Computed values

formula & symmetry & method & remark & result \\
\hline
Ba$_{8}$PdGa$_{2}$ & C2/m & r2SCAN & - & per-atom electron population of the occupied Ga(4p) states 3.5; band center ε_4p − E$_{F}$ of occupied Ga states -0.76 eV \\
BaIr & Pnma & r2SCAN & - & atomic volume 30.7 Å³ per atom \\
Bi$_{2}$CuPdO$_{6}$ & P2$_{1}$/c & r2SCAN & - & theoretical minimum direct band gap 0.61 eV; theoretical E$_{g}$ (with SOC) 0.37 eV \\
Sr$_{2}$Ni$_{8}$P & Amm2 & r2SCAN & the magnetic order is undecided & largest atom-resolved magnetic moment 0.59 μ_B; magnetic polarization J 0.17 T; abs(P(E$_{F}$)) 37 %; FM stabilisation energy against the most favourable competing order 1 meV per magnetic atom \\